First-principles data

Crystal; Symmetry; System; Theory; Remark; Result
alpha-Zr; P63/mmc; at 1.5 GPa; DFT-PBEsol; without LO-TO splitting; highest optical phonon frequency at Γ 169 cm-1
ScZn3NaS5; #164; temperature: 300; DFT-r2SCAN; -; "isotope-pure κ_ph at T = 300 K, averaged over directions (BTE, r2SCAN) 6.46 W/mK; average frequency-normalised phonon broadening at 300 K at the r2SCAN level 1.6 %; proportion of κ_L due to wave-like phonon tunnelling at 300 K (Boltzmann equation, r2SCAN) 3 %; 4ph scattering rate Γ_4ph normalised by the total rate for heat-carrying modes at 300 K (BTE with r2SCAN force constants) 10 %; mean free path above which phonons carry half of the heat at 300 K (Boltzmann transport, r²SCAN) 31.4 nm"